Simulation summary

PBEsol gives a neutral Al antisite on the Ni site in inverse spinel nickel(II) aluminate (space group Imma) (vs. pure elements, 28 atoms/cell) a defect formation energy of -4.26 eV.
SevenNet-l3i5 (machine-learned potential) predicts that Ta₂MnPt₉ (space group P4/mmm) has a Hill shear modulus of 59.10 GPa, a polycrystalline Young's modulus (Hill) of 163.2 GPa, an elastic stiffness constant C11 of 306.1 GPa, an elastic stiffness constant C12 of 203.3 GPa, an elastic stiffness constant C13 of 187.2 GPa and an elastic stiffness constant C33 of 288.0 GPa.
r2SCAN+rVV10 with HSE06 band edges gives Mg(OH)2 on arsenene an Ec(top layer) - Ec(bottom layer) of 2.55 eV.
r2SCAN, of the electrons alone, at long wavelengths gives AlF₃ (aluminium trifluoride) (space group P6₃22) a refractive index anisotropy (Δn) of 0.007 and a refraction index of 1.428. As measured, AlF3 (R-3c) has a refractive index of 1.38 (average index).